r2SCAN meta-GGA predicts that the 121Sb Mössbauer spectrum of tetragonal Pt₇CuBi₂Sb₂ (I4/mmm) has an isomer shift against InSb (Sb) of 0.42 mm/s, a quadrupole coupling (Sb) of 7.65 mm/s, a field gradient Vzz (Sb) of -17.4 ×10²¹ V/m² and a field gradient's asymmetry (Sb) of 0.00. r2SCAN meta-GGA predicts that the 121Sb Mössbauer spectrum of tetragonal La₅Au₂Sb (I4/mcm) has an isomer shift against InSb (Sb) of 1.40 mm/s, a quadrupole coupling (Sb) of 2.52 mm/s, a field gradient Vzz (Sb) of -5.75 ×10²¹ V/m² and a field gradient's asymmetry (Sb) of 0.00. r²SCAN+rVV10 gives the 121Sb Mössbauer spectrum of monoclinic RbMgSbSe₃ (P2₁/m) an isomer shift against InSb (Sb) of -7.28 mm/s, a quadrupole coupling (Sb) of 6.12 mm/s, a field gradient Vzz (Sb) of -14.0 ×10²¹ V/m² and a field gradient's asymmetry (Sb) of 0.03. r2SCAN meta-GGA predicts that the 121Sb Mössbauer spectrum of trigonal Nb₃V₈Sb (P3m1) has an isomer shift against InSb (Sb) of 3.51 mm/s, a quadrupole coupling (Sb) of 0.04 mm/s, a field gradient Vzz (Sb) of -0.091 ×10²¹ V/m² and a field gradient's asymmetry (Sb) of 0.00. r2SCAN meta-GGA gives the 121Sb Mössbauer spectrum of Sr2NiSbO6 (I4/m) an isomer shift against InSb (Sb) of 7.94 mm/s, a quadrupole coupling (Sb) of 3.79 mm/s, a field gradient Vzz (Sb) of -8.64 ×10²¹ V/m² and a field gradient's asymmetry (Sb) of 0.00. r2SCAN meta-GGA gives the 121Sb Mössbauer spectrum of cubic Ta₃Sb (Pm-3n) an isomer shift against InSb (Sb) of 3.83 mm/s and a quadrupole coupling (Sb) of 0.00 mm/s. r²SCAN+rVV10 predicts that the 121Sb Mössbauer spectrum of trigonal Bi₂SbTe₃ (P-3m1) has an isomer shift against InSb (Sb) of -6.21 mm/s and a field gradient's asymmetry (Sb) of 0.00. r2SCAN meta-GGA predicts that the 121Sb Mössbauer spectrum of tetragonal La₅Cu₂Sb (I4/mcm) has an isomer shift against InSb (Sb) of 1.38 mm/s, a quadrupole coupling (Sb) of 3.84 mm/s, a field gradient Vzz (Sb) of -8.76 ×10²¹ V/m² and a field gradient's asymmetry (Sb) of 0.00. r2SCAN meta-GGA predicts that the 121Sb Mössbauer spectrum of orthorhombic Ta₆Mo₅Sb (Immm) has an isomer shift against InSb (Sb) of 2.95 mm/s, a quadrupole coupling (Sb) of -1.94 mm/s, a field gradient Vzz (Sb) of 4.42 ×10²¹ V/m² and a field gradient's asymmetry (Sb) of 0.59. r2SCAN meta-GGA gives the 121Sb Mössbauer spectrum of hexagonal Ti₆BeSb₂ (P-62m) an isomer shift against InSb (Sb) of 2.08 mm/s, a quadrupole coupling (Sb) of -3.04 mm/s, a field gradient Vzz (Sb) of 6.93 ×10²¹ V/m² and a field gradient's asymmetry (Sb) of 0.00. r²SCAN+rVV10 predicts that the 121Sb Mössbauer spectrum of NaCl-type ErSb has an isomer shift against InSb (Sb) of 1.54 mm/s and a quadrupole coupling (Sb) of 0.00 mm/s. r2SCAN meta-GGA predicts that the 121Sb Mössbauer spectrum of monoclinic Rh₂SbAs (P2₁/m) has an isomer shift against InSb (Sb) of 1.01 mm/s, a quadrupole coupling (Sb) of -6.04 mm/s, a field gradient Vzz (Sb) of 13.8 ×10²¹ V/m² and a field gradient's asymmetry (Sb) of 0.80.